DFT results

Calculations on Sr2CdAs2 (No. 36) with DFT (r2SCAN) yield a unit-cell volume (Z = 4) of 580.0 Å³.